DFT results

[r2SCAN+rVV10] 52.1HfO2-24.5TiO2-17ZrO2-6.4Sc2O3 glass (mol%) (remark: a learned potential made the glass): minimum thermal conductivity κ_min at 300 K from the Cahill model = 1.0 W m⁻¹ K⁻¹, high-temperature amorphous limit of thermal conductivity (Cahill–Pohl) = 1.1 W m⁻¹ K⁻¹, vL = 5.25 km/s, shear wave velocity = 2.75 km/s
[r2SCAN] cubic Ag3Ge5P6 [I-43m]: longitudinal piezoelectric e constant maximised over direction = 0.13 C/m2, effective d33 along the optimum direction = 1.3 pC/N, maximum shear piezoelectric coefficient d = 2.2 pC/N, magnitude of the hydrostatic piezoelectric coefficient dh = 0.0 pC/N, max. longitudinal piezo voltage constant g = 7.9 mV m/N, square of the maximum thickness-mode electromechanical coupling factor = 0.1 %
[r2SCAN] SrMgPt2Ga4 [Amm2]: interband part of Im ε(ω) at a photon energy of 0.5 eV = 86, interband part of Im ε(ω) at a photon energy of 0.75 eV = 44, interband part of Im ε(ω) at a photon energy of 1 eV = 30, interband part of Im ε(ω) at a photon energy of 1.25 eV = 33, interband part of Im ε(ω) at a photon energy of 1.5 eV = 27, interband part of Im ε(ω) at a photon energy of 2 eV = 18
[r2SCAN] monoclinic strontium chromate: max. polar LO freq. = 1016 cm-1
[r2SCAN+rVV10] YMgSb [I4/mmm]: bulk modulus K = 67 GPa
[r2SCAN+rVV10] dihafnium sulfide (0001) deposited on cubic tantalum nitride (100), lattice match 2: work of separation = 4.02 J m⁻², shortest nearest-neighbour distance across the interface = 2.10 Å, CPD = 1.42 eV
[HSE06] monoclinic SrCo2(HAsO4)(AsO4)(OH)·H2O [P2_1/c]: max. abs. magnetic moment per Co atom (within atomic spheres) = 2.64 μ_B
[PET-OMat-S (machine-learned potential)] rock-salt indium(III) nitride: ΔEf = 0.2 eV/atom; vs experimental value: InN (wurtzite, P63mc): formation enthalpy = -4.6 kcal/mol (298 K)
[r2SCAN+rVV10] tetragonal CuSnOF7 [P4mm]: maximum atomic magnetic moment μ_max = 0.99 μ_B, spontaneous magnetization = 0.24 T, magnetic energy difference ΔE = E_other − EFM (lowest-energy other order) = 7 meV per magnetic atom
[r2SCAN] trigonal Ac3ScRh2O9 [P-3m1]: in-plane (ab) electron effective mass = 0.68 m_0, electron effective mass along the c axis = 0.67 m_0
[r2SCAN with HSE06 band edges] trigonal SrCu2GeS4 [P3_221], nitrogen dopant on a sulfur site, site 6c at 0.1 0.77 0.5: trap level Et − Ev (0/-1) = 0.75 eV, trap depth Ec − Et (0/-1) = 1.64 eV
[HSE06] monoclinic NaAgCl4 [P2_1/c]: calculated band gap Eg = 1.9 eV